First-principles data

## KGdC2O6 (C2/c, no. 15)
r²SCAN results
C_v(50 K): 43 J/(mol K)
C_v(100 K): 94 J/(mol K)
C_v(200 K): 138 J/(mol K)
C_v(298 K): 163 J/(mol K)
C_v(600 K): 208 J/(mol K)
C_v(1000 K): 231 J/(mol K)

## CeB2C (R-3m, no. 166)
r²SCAN results
C_v(50 K): 9.2 J/(mol K)
C_v(100 K): 24.4 J/(mol K)
C_v(200 K): 49.6 J/(mol K)
C_v(298 K): 65.6 J/(mol K)
C_v(600 K): 86.4 J/(mol K)
C_v(1000 K): 94.4 J/(mol K)

## LaAsTe (Pnma, no. 62)
r2SCAN+rVV10 results
C_v(50 K): 32.7 J/(mol K)
C_v(100 K): 58.5 J/(mol K)
C_v(200 K): 70.2 J/(mol K)
C_v(298 K): 72.6 J/(mol K)
C_v(600 K): 74.4 J/(mol K)
C_v(1000 K): 74.7 J/(mol K)

## orthorhombic perovskite TmLaO3
r²SCAN results
C_v(50 K): 24.0 J/(mol K)
C_v(100 K): 54.0 J/(mol K)
C_v(200 K): 89.0 J/(mol K)
C_v(298 K): 105.0 J/(mol K)
C_v(600 K): 119.0 J/(mol K)
C_v(1000 K): 122.5 J/(mol K)